Q: What does HSE give for rhombohedral KSrBr₃ (R3̄, No. 148)?
A: The calculated band gap is 5.81 eV.

Task: estimate the HSE result for Cs2LiAlF6 (Fm-3m).
Answer: calculated band gap 9.30 eV